{"compound": "orthorhombic ordered W0.5Mo0.5B", "space_group": "Pmc2_1", "method": "r2SCAN meta-GGA", "V/N [A^3/atom]": 10.3}
{"compound": "Ni2Cu2Al3", "space_group": "R3m", "method": "r2SCAN+rVV10", "N(E) within ~0.4 eV of EF [states/eV per atom]": 0.521}